formula, symmetry, system, functional, γ_surf [J/m2]
Rb2GeCl4, P21212, (010) surface, r2SCAN+rVV10, 0.18
ScTiN2, R-3m, "(10-11) surface, ending in half a plane of Sc over N", r²SCAN, 2.53
AlScZn₃O₆, "R3m, No. 160", (11-23) surface plane, r²SCAN, 1.47
Mn3Be3C, Fd-3m, (110) surface, r²SCAN, 2.39
Ir₃Fe₅, "Cmmm, No. 65", (110) surface plane, r²SCAN, 2.66
H-LaBO₃, "P2₁/m, No. 11", "(001) surface plane, terminated by 2 O, with La beneath", r²SCAN, 0.67
Ta₂HfN, "P4/nmm, No. 129", (210) surface plane, GGA-PBEsol, 2.58
TbLu3Fe4Si8, Pm, "(100) surface, no spin", r²SCAN, 1.66